DFT results

DFT (r2SCAN) run on SmVO4 (I41/amd) finished: E(VB) − E(VB−1) = 0.02 eV
r2SCAN+rVV10 run on MgGe2I6 (C2/m), sheet, 2 monolayers finished: cleaving energy = 0.2 J/m²
DFT (r2SCAN) run on ordered Mg0.75Zn0.25Pt3 (P4/mmm) finished: spectral reflectance R(λ) at 450 nm = 66 %, spectral reflectance R(λ) at 550 nm = 67 %, spectral reflectance R(λ) at 633 nm = 63 %, spectral reflectance R(λ) at 650 nm = 64 %
r2SCAN+rVV10 shifted to the HSE06 gap run on Ba3Al3As5 (R-3c) finished: calculated energy difference ΔE (absorption onset minus band gap) = 0.10 eV, photon energy at which the direct absorption coefficient reaches 10 μm⁻¹ = 2.53 eV, α_direct at λ = 589 nm = 1.3 per μm, ideal solar conversion efficiency of a 0.5 micron thick PV cell without phonon-assisted absorption = 20.5 %
DFT (r2SCAN) run on Ba2Zn4InGa3 (P-4m2) finished: occupation n_5p per In atom = 2.7, EF-referenced center of mass of the occupied In 5p partial DOS = -2.58 eV, occupation n_4s per Ga atom = 1.6, EF-referenced center of mass of the occupied Ga 4s partial DOS = -5.93 eV, occupation n_4p per Ga atom = 3.1, EF-referenced center of mass of the occupied Ga 4p partial DOS = -2.07 eV
DFT-PBEsol run on MgZn5O6 (P-3m1), external pressure of 6 GPa finished: wavenumber of the lowest-lying optical phonon at the Brillouin zone centre (negative if imaginary) = 71.29 cm⁻¹, one-third of the trace of the high-frequency dielectric tensor = 4.873, long-wavelength index of refraction (isotropic average) = 2.208, optical anisotropy Δn (ne − no) = -0.024
r2SCAN+rVV10 run on C5H11Cl2NO2PtS (P1) finished: spin-orbit-corrected cohesive energy E_coh = 4.18 eV atom⁻¹
DFT (r2SCAN) run on La2VIr4Si3 (P-4m2) finished: magnetization M = 0.0 Bohr magnetons per atom
DFT (r2SCAN) run on Ag2MnCr2S6 (C2/m) finished: EFG tensor eigenvalue Vzz for Ag = -20.2 ×10²¹ V/m², quadrupole asymmetry parameter for silver = 0.04, EFG tensor eigenvalue Vzz for Mn = -1.96 ×10²¹ V/m², quadrupole asymmetry parameter for manganese = 0.49, modulus of the manganese nuclear quadrupole coupling e²Qq/h = 15.6 MHz, highest Mn NQR frequency = 4.50 MHz
rev-vdW-DF2 run on ordered Hf0.75Zr0.25N (Pmm2) finished: calculated bandgap energy = 0.0 eV
r2SCAN+rVV10 run on cubic RuAl(100)/hexagonal InGaO3(11-20) finished: shortest interatomic distance across the interface = 2.06 Å, interfacial dipole shift = 0.495 eV
r2SCAN + spin-orbit coupling run on MgFeCo (Imma) finished: orbital moment per Co atom (M ∥ a) = 0.077 μ_B, Co orbital moment for magnetization along the c axis = 0.075 μ_B
HSE06+D3(BJ) run on CrIrS (Cmcm) finished: wavenumber of the lowest-lying optical phonon at the Brillouin zone centre (negative if imaginary) = 126.4 cm⁻¹
r2SCAN+U run on Ca2MnSbO6 (P21/m) finished: rms displacement of Ca along the a axis at 298 K = 0.088 Å, u_rms(Ca) along b at 298 K = 0.083 Å, Ca c-axis RMS displacement at 298 K = 0.080 Å, rms displacement of Mn along the a axis at 298 K = 0.071 Å, u_rms(Mn) along b at 298 K = 0.058 Å, Mn c-axis RMS displacement at 298 K = 0.065 Å
GFN1-xTB (tight binding) run on In5AsP3Sb (P1) finished: V/N = 28 Å³ per atom
r2SCAN+rVV10 run on EuBrCl2 (Pm) finished: first-neighbor distance r(Eu–Cl) = 2.86 Å, first-neighbor distance r(Eu–Br) = 3.00 Å